type-I clathrate Sr4Si23
functional: r²SCAN
remark: metallic, and in good metals electrons carry most of the heat
bulk-to-shear modulus ratio: 1.75
longitudinal speed of sound: 6.99 km s⁻¹
transverse elastic wave velocity vt: 3.98 km s⁻¹
Debye velocity: 4.42 km s⁻¹
Debye temp.: 485 K
minimum lattice thermal conductivity: 1.1 W m-1 K-1